crystal & space group & method & result \\
\hline
NaLuSe2 & R-3m & GGA-PBE & volume of the unit cell (hexagonal axes, Z = 3) 301.2 Å³ \\
Hf5Au & Cmmm & GGA-PBEsol & unit cell volume 244.9 Å³; number of formula units Z 2; volume per atom 20.41 Å³ \\